Calculated properties

With vdW-DF3-opt1, we obtain for orthorhombic Cd3S2Se (Imm2) a formation energy of -0.7 eV per atom.